Computed values

We ran r²SCAN on cubic AgAu4Bi in F-43m and found that its ε1 at 633 nm is -2.4 and its optical dielectric constant (imaginary part, 633 nm) is 18.

When SmCoSi in P4/nmm is calculated with r²SCAN, the ε1 at 633 nm is 4.2 and the optical dielectric constant (imaginary part, 633 nm) is 16.

We ran r²SCAN on tetragonal Pd3CuZn4 in P4/mmm and found that its ε1 at 633 nm is -11 and its optical dielectric constant (imaginary part, 633 nm) is 7.9.

When hexagonal Ca2Au6Sn3 in P-62m is calculated with r²SCAN, the ε1 at 633 nm is -9.7 and the optical dielectric constant (imaginary part, 633 nm) is 18.